{"formula": "Fe2CrGe", "sg": "F-43m", "xc": "r2SCAN + SOC", "orbital magnetic moment of chromium with spins along the a axis [μ_B]": -0.009}
{"formula": "TaNi4Ir", "sg": "F-43m", "xc": "r2SCAN + SOC", "orbital magnetic moment of tantalum with spins along the a axis [μ_B]": 0.003, "orbital magnetic moment of nickel with spins along the a axis [μ_B]": 0.010, "orbital magnetic moment of iridium with spins along the a axis [μ_B]": 0.075}
{"formula": "tetragonal VMnMg₆O₈", "sg": "P4/mmm", "xc": "r2SCAN + SOC", "μ_orb of V (spins ∥ [110]) [μ_B]": -0.024, "m_orb(V) for M ∥ c [μ_B]": -0.022}
{"formula": "tetragonal CrLaAsO", "sg": "P4/nmm", "xc": "r2SCAN + SOC", "m_orb(Cr) for M ∥ c [μ_B]": -0.014}
{"formula": "tetragonal CuFeTa₄", "sg": "P4/mcc", "xc": "r2SCAN + SOC", "m_orb(Ta) for M ∥ c [μ_B]": -0.010, "m_orb(Fe) for M ∥ c [μ_B]": 0.087, "orbital magnetic moment of iron with spins along the a axis [μ_B]": 0.032}
{"formula": "orthorhombic CrZnN₂", "sg": "Pna2₁", "xc": "r2SCAN + SOC", "m_orb(Cr) for M ∥ c [μ_B]": -0.023, "orbital magnetic moment of chromium with spins along the b axis [μ_B]": -0.023}
{"formula": "CuNiCoSe4", "sg": "Imma", "xc": "r2SCAN + SOC", "m_orb(Co) for M ∥ c [μ_B]": 0.002, "orbital magnetic moment of cobalt with spins along the a axis [μ_B]": 0.002}
{"formula": "BiIn2CrO6", "sg": "R3", "xc": "r2SCAN + SOC", "m_orb(Cr) for M ∥ c [μ_B]": -0.036, "orbital magnetic moment of chromium with spins along the a axis [μ_B]": -0.034}
{"formula": "tetragonal IrFe₂Nb", "sg": "P4/mmm", "xc": "r2SCAN + SOC", "m_orb(Fe) for M ∥ c [μ_B]": 0.051, "orbital magnetic moment of iron with spins along the a axis [μ_B]": 0.079}
{"formula": "cubic AlV₆Sb", "sg": "Pm3̄", "xc": "r2SCAN + SOC", "orbital magnetic moment of vanadium with spins along the a axis [μ_B]": -0.004}
{"formula": "orthorhombic vanadium digermanide (VGe₂)", "sg": "Fddd", "xc": "r2SCAN + SOC", "m_orb(V) for M ∥ c [μ_B]": -0.009}
{"formula": "tetragonal SnFe₂MnN", "sg": "P4/mmm", "xc": "r2SCAN + SOC", "orbital magnetic moment of iron with spins along the a axis [μ_B]": 0.058}
{"formula": "Y2FeAuC", "sg": "P4/mmm", "xc": "r2SCAN + SOC", "m_orb(Fe) for M ∥ c [μ_B]": 0.049, "orbital magnetic moment of gold with spins along the a axis [μ_B]": -0.005}
{"formula": "tetragonal Ir₂RhV₃", "sg": "P4/mmm", "xc": "r2SCAN + SOC", "m_orb(Rh) for M ∥ c [μ_B]": 0.000, "orbital magnetic moment of rhodium with spins along the a axis [μ_B]": 0.007, "orbital magnetic moment of iridium with spins along the a axis [μ_B]": 0.008}
{"formula": "monoclinic VMgF₅", "sg": "P2₁/c", "xc": "r2SCAN + SOC", "orbital magnetic moment of vanadium with spins along the b axis [μ_B]": -0.039}
{"formula": "tetragonal Ni₁₄VMg", "sg": "P4/mmm", "xc": "r2SCAN + SOC", "m_orb(V) for M ∥ c [μ_B]": -0.014, "orbital magnetic moment of vanadium with spins along the a axis [μ_B]": -0.008}
{"formula": "hexagonal GaCo₃Hf₂", "sg": "P6₃/mmc", "xc": "r2SCAN + SOC", "m_orb(Co) for M ∥ c [μ_B]": 0.064, "orbital magnetic moment of hafnium with spins along the a axis [μ_B]": -0.007, "orbital magnetic moment of cobalt with spins along the a axis [μ_B]": 0.095}
{"formula": "monoclinic RuNiBaO₆", "sg": "C2", "xc": "r2SCAN + SOC", "local orbital moment on Ni with [−0.21 0 1] as the spin quantisation axis [μ_B]": 0.024, "local orbital moment on Ru with [−0.21 0 1] as the spin quantisation axis [μ_B]": -0.008, "orbital magnetic moment of nickel with spins along the b axis [μ_B]": 0.019, "orbital magnetic moment of ruthenium with spins along the b axis [μ_B]": -0.034}
{"formula": "Cs2NaMnF6", "sg": "I4/mmm", "xc": "r2SCAN + SOC", "m_orb(Mn) for M ∥ c [μ_B]": -0.028}
{"formula": "rhombohedral Ti₄HfSe₈", "sg": "R3̄m", "xc": "r2SCAN + SOC", "m_orb(Hf) for M ∥ c [μ_B]": -0.007, "orbital magnetic moment of hafnium with spins along the a axis [μ_B]": 0.000}
{"formula": "ScFeNi2C", "sg": "P4/mmm", "xc": "r2SCAN + SOC", "m_orb(Fe) for M ∥ c [μ_B]": 0.045}
{"formula": "tetragonal Zn₂FeZr₃", "sg": "P4/mmm", "xc": "r2SCAN + SOC", "m_orb(Fe) for M ∥ c [μ_B]": 0.034}